Computed values

Crystal & Space group & Functional & Remark & Total spin moment per formula unit [μB] \\
\hline
Sm₂MnTiO₆ & P2₁/c & r2SCAN+U & 4f moments left out & 0.00 \\